Simulation summary

Ce3Pt3Bi4 in I-43d, cubic by r²SCAN+rVV10 => magnitude of m_s(Ce) with SOC 0.78 μ_B
Cs2ZnBr4 in Pnma, orthorhombic by r²SCAN+rVV10 => convex hull distance ΔE_hull 0.0 meV/atom, cohesive energy 2.99 eV/atom, mass density 4.20 g/cc